First-principles data

1. triclinic BaAg2SnSeS3 [No. 1], point defect V_Ag, Wyck. 1a, frac. coords. 0 0 0: r2SCAN+rVV10 with HSE06 band edges acceptor ionization energy (0/-1) 0.04 eV, (0/-1) acceptor level below the conduction band 1.17 eV
2. bilayer with HfS3 on top of MoSTe: r2SCAN+rVV10 (remark: unreliable, as it has next to no gap) E_b 18.03 meV/Å^2, interlayer separation 3.639 Å, interfacial dipole 0.284 eV